Simulation summary

r²SCAN gives the (10-14) surface of LiVO2 [P63/mmc] a surface energy σ of 2.10 J m⁻². r²SCAN gives the (0001) facet of hexagonal ScBeSi [P63/mmc] a surface energy σ of 1.99 J m⁻². LDA predicts that the (001) surface of MoAl2 [Cmcm] (7.3 Å film) (remark: doubtful: it includes the strain energy of another functional's geometry) has a surface energy σ of 2.47 J m⁻². r²SCAN predicts that the (001) facet of orthorhombic LaVO3 [Pnma] has a surface energy σ of 1.43 J m⁻². r²SCAN predicts that the (10-11) facet of hexagonal Ni9Cu3Ge4P2 [P-62m] (spin-paired calculation) has a surface energy σ of 1.18 J m⁻². GAM gives the (110) facet of tetragonal Y5Ir4Ni [P4/mmm] (9.4 Å thin film) (remark: doubtful: it includes the strain energy of another functional's geometry) a surface energy σ of 1.39 J m⁻². r²SCAN predicts that the (210) surface of Zr3In [Pm-3n] has a surface energy σ of 1.73 J m⁻². r²SCAN predicts that the (101) facet of tetragonal FeSi2 [P4/mmm] (9.5 Å thin film) has a surface energy σ of 1.68 J m⁻². r²SCAN predicts that the (110) facet of orthorhombic Y3AlO6 [Cmc21] has a surface energy σ of 1.14 J m⁻². r²SCAN predicts that the (310) facet of orthorhombic RhIr3O8 [Cmmm] has a surface energy σ of 2.00 J m⁻². r²SCAN predicts that the (302) facet of monoclinic HgZn2Si3As6 [C2] has a surface energy σ of 0.70 J m⁻². r2SCAN+rVV10 gives the (101) facet of monoclinic Na2InAlSn4 [Cc] (remark: may be polar) a surface energy σ of 0.71 J m⁻².